DFT results

| Crystal | Space group | Theory | Formation energy [eV per atom] |
|---|---|---|---|
| Zr$_2$ZnIn | Cmmm, orthorhombic | PET-OMAD-S (machine-learned potential) | -0.31 |